Simulation summary

formula, space group, system, theory, bulk modulus K [GPa]
Pt2Sb3Te, Pm, -, r²SCAN+rVV10, 112
Hf4AsN4Te, P-3m1, -, DFT-r2SCAN, 149
sodium trithiocarbonate, C2/c, -, DFT-r2SCAN, 18
CaMn3O13P3, P2_1/m, -, r²SCAN+U, 88
V4Pd, Fmmm, at 12 GPa, DFT-r2SCAN, 248
lisiguangite (PtCuBiS3), -, -, DFT-r2SCAN, 72
V8Nb3ZrB8C4, Cmmm, -, DFT-r2SCAN, 282
In3Zn3Pt2PdZr3, Imm2, -, PET-OMAD-S (machine-learned potential), 128
La2RhSi, P21/m, -, DFT-r2SCAN, 70
iron rhodium, R-3m, -, DFT-r2SCAN, 214
Cu2YCaO4, I4/mmm, -, DFT-r2SCAN, 152
Zr2BiNaO6, C2/m, -, MACE-MPA-0 (machine-learned potential), 55